| crystal | space group | functional | remark | total magnetic moment [μB per formula unit] |
|---|---|---|---|---|
| CrRuCl6 | R3 | LDA | other calculations of this phase find no net moment | 2.01 |